r²SCAN+rVV10 predicts that CaLu2Te4 (P2/m) has a net moment of 0.00 μB/formula unit.

r²SCAN+U predicts that Na2CaNiF6 (P21/c) has a magnetic moment per formula unit of 2.0 μB.

rev-vdW-DF2 gives FeRu4CoAl6 (Amm2) (remark: not the ground state) a magnetic moment of 2.07 μB per formula unit.

r2SCAN meta-GGA gives Mn4Ni4SnAs3 (P-43m) a magnetic moment per formula unit of 15.39 μB.

r²SCAN+U predicts that K2LiFeO3 (Cmme) has a total spin moment of 0.00 μB/formula unit.

DFT (PBEsol) gives NiV2O6 (Amm2) (remark: other calculations of this phase find no net moment) a total spin moment of 2.00 μB per formula unit.

r2SCAN meta-GGA predicts that Na2S4O6·2H2O (C2) has a magnetic moment per formula unit of 0.00 μB.

r2SCAN meta-GGA predicts that Zr3Ag4 (I4/mmm) has a net magnetic moment of 0.00 μB/formula unit.

B3LYP predicts that LuIn7Ga24O48 (Cm) has a total spin moment per formula unit of 0.00 μB.

r2SCAN meta-GGA gives NaMgAl(CN2)F4 (Pnma) a net magnetic moment of 0.00 μB per formula unit.

r2SCAN meta-GGA gives RbAuSe3 (C2/c) a magnetic moment of 0.00 μB per formula unit.

r2SCAN meta-GGA predicts that CoTi2Se4 (C2/m) has a net moment per formula unit of 0.00 μB.

r2SCAN meta-GGA predicts that La3BiO7 (Cmcm) has a net moment of 0.00 μB/formula unit.

r2SCAN meta-GGA gives Ba2AlRuO6 (Fm-3m) a net moment of 0.00 μB/formula unit.

PBE+U gives FeCl3 (R-3) a magnetic moment per formula unit of 0.00 μB.

vdW-DF-cx gives Zr4TiTe4 (I4/m) a magnetic moment per formula unit of 0.00 μB.

optB88-vdW gives ZrMoS4 (P2/m) a M_tot per f.u. of 0.00 Bohr magnetons.

rev-vdW-DF2 predicts that InSiTe3 (C2/m) has a magnetic moment of 0.00 μB/formula unit.

DFT-LDA gives BaMn2SbAs (I4mm) (remark: not the ground state) a net magnetic moment of 3.71 μB/formula unit.

r2SCAN meta-GGA predicts that AcPtSb (P213) has a net moment per formula unit of 0.00 μB.

r2SCAN meta-GGA predicts that Pd2CuAs6 (Pca21) has a net magnetic moment of 0.00 μB per formula unit.

r2SCAN meta-GGA predicts that VCr2Si (P42/mmc) has a net moment per formula unit of 0.00 μB.

DFT (PBE) predicts that La2MnH7 (R-3m) has a net magnetic moment of 0.00 μB/formula unit.

HSE06 hybrid DFT predicts that HgW2Re4Se8 (P-1) has a total magnetic moment per formula unit of 0.00 μB.

DFT (PBE) predicts that Yb2ScTaO6 (P21/c) has a net magnetic moment of 0.00 μB per formula unit.

r²SCAN+U gives MgMnTi2O6 (R3) a net moment of 0.00 μB/formula unit.

r2SCAN meta-GGA predicts that Ca2Nb2O7 (Pna21) has a total magnetic moment of 0.00 μB per formula unit.

DFT (PBE) predicts that Zr3Cu4Si4 (Immm) has a total magnetic moment per formula unit of 0.00 μB.

HSE06 hybrid DFT gives Ba6ZrO8 (Fm-3m) a total magnetic moment of 0.00 μB per formula unit.

r2SCAN meta-GGA predicts that Li3Al (Fm-3m) has a magnetic moment of 0.00 μB/formula unit.

r2SCAN meta-GGA predicts that Sr3RhRu2O9 (P-3m1) has a total magnetic moment per formula unit of 5.87 μB.

HSE06 hybrid DFT gives Mo3CrN4 (C2/m) a magnetic moment of 0.00 μB per formula unit.